At the r2SCAN+U level, pseudobrookite MgTi2O5 (temperature: 300) shows a c-axis lattice thermal conductivity at 300 K from the Boltzmann transport equation with r2SCAN+U of 10.56 W/m·K.